Task: estimate the PBEsol + SOC result for CsCl-type LaTl [Pm$\bar{3}$m].
Answer: superconducting gap Δ 0.036 meV, superconducting London penetration depth 73 nm, coherence length 1500 nm, Sommerfeld constant γ including the electron-phonon factor (1 + λ) 6.4 mJ/(K² mol of formula units), electronic density of states N(E$_{F}$) for both spin directions 0.93 per eV per atom and Drude plasma frequency 3.3 eV

Q: What does r2SCAN give for the Hf-Zr-Fe-Ga compound Hf$_{3}$Zr$_{3}$FeGa$_{2}$ [P$\bar{6}$2m]?
A: The worst-axis resistivity scaling figure of merit ρ$_{0}$ × λ is 32.7 ×10⁻¹⁶ Ω m².